[MACE-MPA-0 (machine-learned potential)] calcium bismuth zirconium oxide CaBi₂ZrO₆ in R3: unit-cell volume (hexagonal axes, 30 atoms) = 471.7 Å³
[r²SCAN] tin arsenide Sn₄As₃ in R-3m: unit-cell volume (hexagonal axes) = 533.4 Å³, number of formula units Z = 3
[r²SCAN] potassium platinum aluminum oxide KPt₃AlO₈ in Cm: unit-cell volume (26 atoms) = 303.9 Å³
[r²SCAN+U+rVV10] Co2O3 in Cm: unit-cell volume (Z = 2) = 101.8 Å³